DFT results

Cs2PuI2Cl4 (I4/mmm); r²SCAN+rVV10; electron mass (along c) 2.0 m_e
Ge3(PO4)F3 (R3); DFT (r2SCAN); electron mass (in the ab plane) 0.95 m_e; electron mass (along c) 1.8 m_e
Ba4PaRu3O12 (Cm); DFT (r2SCAN); electron mass (along b) 2.8 m_e
Sr11Ru4O24 (I41/a); DFT (r2SCAN); electron mass (in the ab plane) 17 m_e; electron mass (along c) 12 m_e